{"formula": "Zn2ZrF8", "sg": "C2/m", "case": "at 300 K", "xc": "r2SCAN", "a-axis lattice thermal conductivity [W m⁻¹ K⁻¹]": 2.1, "lattice thermal conductivity along the b axis [W m⁻¹ K⁻¹]": 2.8, "lattice thermal conductivity along the c axis [W m⁻¹ K⁻¹]": 2.2}
{"formula": "carbonyl sulfide (COS)", "sg": "R3m", "case": "at 0.5 GPa", "xc": "r²SCAN+D3(BJ)", "cell volume per atom [Å3/atom]": 19.6}